Simulation summary

According to r2SCAN, Ho2RuPt (Fm-3m) (remark: the crystal is unstable) has a −ΔE for reaction with Mg(s) of 0.59 eV per Mg atom. At the r2SCAN level, Hf3N (R-3m) shows a −ΔE for reaction with Mg(s) of 0.00 eV per Mg atom and a first-step mass gain due to Mg uptake of 0.0 %.